Simulation summary

2H-MoS2 [P63/mmc], F on S's site next to O on S's site
functional: r2SCAN
E_bind (energy cost of separating the pair) for F_S[+1] + O_S[0] → (F_S–O_S)[+1]: 0.29 eV
E_bind (energy cost of separating the pair) for F_S[0] + O_S[0] → (F_S–O_S)[0]: 0.29 eV
E_bind (energy cost of separating the pair) for F_S[-1] + O_S[0] → (F_S–O_S)[-1]: 0.23 eV

baddeleyite (zirconia), complex of Sr on the Zr site and a F interstitial
functional: r2SCAN
remark: Sr_Zr–F_i(0) can rearrange into a lower defect; the host may rearrange around Sr_Zr–F_i(0); Sr_Zr–F_i can rearrange into a lower defect; the host may rearrange around Sr_Zr(0); the host may rearrange around F_i(0); F_i can rearrange into a lower defect
E_bind (energy cost of separating the pair) for Sr_Zr[0] + F_i[0] → (Sr_Zr–F_i)[0]: 1.66 eV

HZO [Pc, #7], complex of Al on the Hf site and C on the O site, ordered alloy
functional: r2SCAN
remark: the host may rearrange around C_O(+4)
E_bind (energy cost of separating the pair) for Al_Hf[-1] + C_O[+4] → (Al_Hf–C_O)[+3]: 2.82 eV

2H-tungsten disulfide [P63/mmc, #194], complex of O on the S site and a W-site vacancy
functional: HSE06
remark: O_S–v_W(-3) may not be converged; v_W(-3) may not be converged
E_bind (energy cost of separating the pair) for O_S[0] + V_W[-3] → (O_S–V_W)[-3]: 0.54 eV

zinc-blende GaAs [F-43m], B on Ga's site next to In on Ga's site
functional: r2SCAN
E_bind (energy cost of separating the pair) for B_Ga[0] + In_Ga[0] → (B_Ga–In_Ga)[0]: 0.05 eV

alpha-alumina [R-3c, #167], complex of F on the O site and a H interstitial
functional: HSE06
E_bind (energy cost of separating the pair) for F_O[+1] + H_i[+1] → (F_O–H_i)[+2]: -0.12 eV
E_bind (energy cost of separating the pair) for F_O[+1] + H_i[-1] → (F_O–H_i)[0]: 0.99 eV
E_bind (energy cost of separating the pair) for F_O[-1] + H_i[-1] → (F_O–H_i)[-2]: 0.58 eV

wurtzite ZnO [P63mc], Li on Zn's site next to interstitial Li
functional: r2SCAN
remark: Li_Zn probably holds its hole too weakly here
E_bind (energy cost of separating the pair) for Li_Zn[-1] + Li_i[+1] → (Li_Zn–Li_i)[0]: 0.82 eV

HfO2 [Pca21], F on O's site next to Si on Hf's site
functional: HSE06
E_bind (energy cost of separating the pair) for Fermi level at the host's own trapped hole's level: 0.11 eV
E_bind (energy cost of separating the pair) for Fermi energy at mid-gap: 0.79 eV
E_bind (energy cost of separating the pair) for neutral pair from neutral constituents: 1.20 eV

β-Ga2O3 [C2/m], Cl on O's site next to S on O's site
functional: PBE0
E_bind (energy cost of separating the pair) for Cl_O[+1] + S_O[+2] → (Cl_O–S_O)[+3]: -0.42 eV
E_bind (energy cost of separating the pair) for Cl_O[+1] + S_O[0] → (Cl_O–S_O)[+1]: 0.01 eV

alpha-quartz silica [P3221, #154], complex of F on the O site and Sn on the Si site
functional: HSE06
remark: the host may rearrange around F_O(0)
E_bind (energy cost of separating the pair) for F_O[0] + Sn_Si[0] → (F_O–Sn_Si)[0]: 2.27 eV